Simulation summary

Ge2 Nb1 Ta1 Zr2 (Immm) / r²SCAN / lowest optical phonon at the zone centre (negative if imaginary): 117.5 cm⁻¹
MoFeSi (F-43m), at 600 K / r²SCAN / cubic forces at classical thermal displacements percent of harmonic: 14 / four phonon percent of heat carrying phonons scattering: 4 / tunnelling percent of conductivity: 0.00
O7 P2 Sr2 (Pnma) / HSE / electronic permittivity: 2.51 / refractive index: 1.58 / birefringence: 0.015 / reflectance below the gap: 0.051 / electronic polarisability: 12.7 Å³ per formula unit
SrPt2Zn5 (Immm) / r²SCAN / interband ε2 (0.5 eV): 77 / interband ε2 (0.75 eV): 53 / interband ε2 (1 eV): 35 / interband ε2 (1.25 eV): 28 / interband ε2 (1.5 eV): 24 / interband ε2 (2 eV): 16
C₇H₃BrFNO₃ (P2₁) / r²SCAN+rVV10 / energy above hull: 501 meV/atom / cohesive energy: 5.01 eV/atom / density: 2.17 g/cm³
Ga1 Mg1 N1 (P4/nmm), at T = 300 K / r²SCAN / cubic forces at classical thermal displacements percent of harmonic: 17 / four phonon percent of heat carrying phonons scattering: 10 / tunnelling percent of conductivity: 2
Bi1 Sb1 (P2/m) / HSE / theoretical band gap: 0.0 eV
Cu1 Ni9 Sb2 (P4/mmm) / r²SCAN / formation energy: 0.0 eV per atom
Ni3GeS5 (P21) / r²SCAN+rVV10 / largest atomic moment: 1.35 μB / magnetisation: 0.00 T / lead of parallel spins over the best other order: -47 meV per magnetic atom
Ba3Sb2F (Cmcm) / HSE / theoretical band gap: 0.0 eV
K6Ge2O7 (P21/c) / r²SCAN / mean electron effective mass: 0.46 electron masses
Ga1 O6 Sc3 (R-3), vacancy on the Ga sublattice, site 3b, x/a = 0, y/b = 0, z/c = 0.5 / r²SCAN with HSE06 band edges / emission width at 300 K (electron capture at charge -2): 0.64 eV
Co1 Sn1 Y1 (Pnma) / PBEsol+DMFT at 600 K with a fixed double counting / magnetic ions' share of the states at the poorer edge of the gap by DMFT, taken as 0 if there is no gap or a wide band sets it: 0.00 %
Ag2 Ge1 Mg1 O4 (I-4) / r²SCAN with spin–orbit coupling (remark: The undoped crystal's own electrons and holes change the coefficient by 10 μV/K or more up to 10¹⁸ per cm³ at 600 K and up to 10²⁰ at 900 K, and the second set's often at heavier doping and lower temperature too. Those values, of which some even have their sign reversed, hang on the gap, and on giving electrons and holes the same relaxation time. r2SCAN usually makes a gap too narrow. HSE06 gives these bands a gap of 1.93 eV) / undoped carriers of each sign (600 K): 9.3e+16 per cm³ / undoped carriers of each sign (900 K): 2.1e+18 per cm³
BaMg3(P2O7)2 (P21/c) / r²SCAN / highest phonon frequency: 1247 cm-1 / highest longitudinal phonon frequency at gamma: 1247 cm-1 / mean phonon frequency: 500 cm-1 / Debye temperature of the mean phonon frequency: 960 K / widest phonon gap: 164 cm-1 / zero point energy: 93.1 meV/atom
Cs3 F7 Mn1 (P4/mbm) / r²SCAN with spin–orbit coupling / magnetic anisotropy constant: -0.015 MJ/m³ / magnetic anisotropy energy: -0.020 meV per magnetic atom / spin magnetisation: 0.16 T